Formula & Space group & System & measured & Method & Remark & Result \\
\hline
TiCoRhSn & #216 & - & - & r2SCAN & - & density 9.08 g/cm^3; signed distance to the hull of all other phases (positive above) 4 meV atom⁻¹; atomisation energy per atom 5.10 eV/atom; density of states at the Fermi level 0.18 per eV per atom \\
IrSnAs & Pmn21 & - & - & LDA & - & density 11.44 g/cm^3; density of states at the Fermi level 0.14 per eV per atom \\
Pd3IBr5 & P1 & - & - & HSE06+D3 & - & calculated E_g (direct) 1.65 eV; density 5.81 g/cm^3; signed distance to the hull of all other phases (positive above) 56 meV atom⁻¹ \\
spherocobaltite (cobalt carbonate) & - & - & - & PBE & not the ground state & maximum atom-resolved spin moment 2.533 μB \\
HgZnBiBr & P3m1 & (11-20) surface, 9.4 Å film & - & PBE+D3(BJ) & - & VBM depth below vacuum 4.65 eV \\
In4SnTeS4 & #160 & - & - & r2SCAN+rVV10 & - & cell volume per atom 28.5 Å³/atom \\
YAl2Ge2 & #164 & - & - & phonons alone in PBEsol, at 300 K & - & electron λ_mfp(300 K) 11.0 nm \\
SiBr2 (silicon dibromide) & #62 & gap: HSE06, wavelength: 282, thickness: 500 & - & r2SCAN with independent particles and HSE06's gap, at 282 nm & - & refractive index at a wavelength of 282 nm 2.16; optical birefringence at 282 nm 0.686 \\
Ba2HfTiO6 & P4mm & - & BaHf0.5Ti0.5O3 (alloy, amorphous): optical gap 4.6 eV (film, spectroscopic ellipsometry) & HSE06 & - & calculated E_g (direct) 4.09 eV; bandgap calculated with spin–orbit coupling (SOC) 4.05 eV \\
FeGa4N5 & #5 & - & - & r2SCAN+rVV10 & - & density 5.95 g/cm^3; signed distance to the hull of all other phases (positive above) 35 meV atom⁻¹; atomisation energy per atom 4.67 eV/atom \\
Na2CdSiSe4 & #82 & - & - & r2SCAN+rVV10 & - & calculated E_g (direct) 2.60 eV \\
HfTaVC2 & #160 & - & - & SevenNet-0 (machine-learned potential) & - & bulk modulus 238 GPa \\